Calculated properties

Crystal	Space group	Functional	Total magnetic moment per atom [μ_B/atom]
ZrGeSb	Pnma	PBEsol	0.00